{"compound": "NiRhGaAl", "space_group": "#47", "method": "r2SCAN", "states at the Fermi level [per eV per atom]": 0.42}
{"compound": "Ti3CrIr2", "space_group": "#123", "method": "r2SCAN", "states at the Fermi level [per eV per atom]": 0.54}
{"compound": "Sc8CN3", "space_group": "R-3m", "method": "r2SCAN", "states at the Fermi level [per eV per atom]": 0.59}
{"compound": "BaLaPt10", "space_group": "#47", "method": "r2SCAN", "states at the Fermi level [per eV per atom]": 0.65}
{"compound": "BaCaZn17", "space_group": "#160", "method": "r2SCAN", "states at the Fermi level [per eV per atom]": 0.33}
{"compound": "LiLaTe", "space_group": "#187", "method": "r2SCAN+rVV10", "states at the Fermi level [per eV per atom]": 0.090}
{"compound": "CaTa4N6", "space_group": "#63", "method": "r2SCAN", "states at the Fermi level [per eV per atom]": 0.16}
{"compound": "La14CSb8O7", "space_group": "#100", "method": "r2SCAN+rVV10", "states at the Fermi level [per eV per atom]": 0.12}
{"compound": "CsNpI6", "space_group": "#166", "method": "r2SCAN+U", "states at the Fermi level [per eV per atom]": 0.43}
{"compound": "BaCo2P2", "space_group": "#139", "method": "r2SCAN", "states at the Fermi level [per eV per atom]": 0.48}
{"compound": "MgMn2Pd3", "space_group": "#10", "method": "r2SCAN", "states at the Fermi level [per eV per atom]": 0.19}
{"compound": "Mg5Zn", "space_group": "#123", "method": "r2SCAN", "states at the Fermi level [per eV per atom]": 0.41}
{"compound": "BaAuAl2", "space_group": "#166", "method": "r2SCAN", "states at the Fermi level [per eV per atom]": 0.43}
{"compound": "LaRhPdGe2", "space_group": "#129", "method": "r2SCAN", "states at the Fermi level [per eV per atom]": 0.57}
{"compound": "Y3NiGa2", "space_group": "#62", "method": "r2SCAN", "states at the Fermi level [per eV per atom]": 0.78}
{"compound": "Sr2IrSbN", "space_group": "#123", "method": "r2SCAN+rVV10", "states at the Fermi level [per eV per atom]": 0.42}